Simulation summary

crystal & space group & method & result \\
\hline
Zr-In compound ZrIn2 & #141 & r2SCAN & smallest principal value of the phonon-limited resistivity tensor at room temperature 21.88 μΩ cm; maximum-to-minimum directional resistivity ratio 1.32; Ziman resistivity ρe-ph at T = 77 K (r²SCAN) 4.17 μΩ cm; temperature coefficient of resistivity (TCR) due to electron-phonon scattering at room temperature, calculated with r2SCAN 0.354 % per K; Drude momentum relaxation time at room temperature calculated with r²SCAN 16.6 fs; intraband plasma energy at the r2SCAN level 3.52 eV \\
Li-Hg compound LiHg3 & #194 & r2SCAN & smallest principal value of the phonon-limited resistivity tensor at room temperature 24.24 μΩ cm \\